Calculated properties

LaCuS2 (P21/c), Mg_La defect, in the growth that favours it most; r2SCAN with HSE06 band edges; formation energy with Fermi level in mid gap: 0.81 eV